Computed values

compound & theory & remark & result \\
\hline
SiGe$_{3}$–amorphous Sc$_{0.8}$Y$_{0.2}$O$_{1.5}$ interface & r2SCAN with hybrid band edges & a learned potential made the glass; this method failed its lab check & conduction band discontinuity (barrier for electrons) 2.352 eV; valence band discontinuity (barrier for holes) 2.785 eV \\
GaN–amorphous Al$_{0.8}$Ho$_{0.2}$O$_{1.5}$ interface & r2SCAN with hybrid band edges & a learned potential made the glass; this method failed a lab check: barrier for electrons; 4f levels left out & conduction band discontinuity (barrier for electrons) 2.41 eV \\
orthorhombic Co$_{2}$Si(001) deposited on orthorhombic K$_{2}$S$_{3}$(100) & r2SCAN+rVV10 with HSE06 band edges & this method failed a lab check: a barrier's change between two metals on one substrate & Schottky barrier Φ$_{n}$ 1.55 eV; Schottky barrier Φ$_{p}$ 0.814 eV \\
PtSn$_{2}$ deposited on ZnTe(001) & r2SCAN with HSE06 band edges & this method failed its lab check & Schottky barrier Φ$_{n}$ 1.29 eV; Schottky barrier Φ$_{p}$ 0.67 eV \\